Computed values

Rb2Re3S6 in C2/c / DFT-r2SCAN / n-type DOS effective mass 2.0 m_e / conduction band effective density of states Nc at 300 K 7.3e+19 cm^-3 / splitting between the lowest and second-lowest conduction bands 0.03 eV / hole effective mass mp* 1.4 m_e / valence band DOS mass 1.5 m_e / valence-band effective DOS at 300 K 4.4e+19 cm^-3